Within strained cells' stresses (r2SCAN), BGaMgO4 (Pnma, #62) is found to have a longitudinal elastic stiffness given to AMSET of 273 GPa.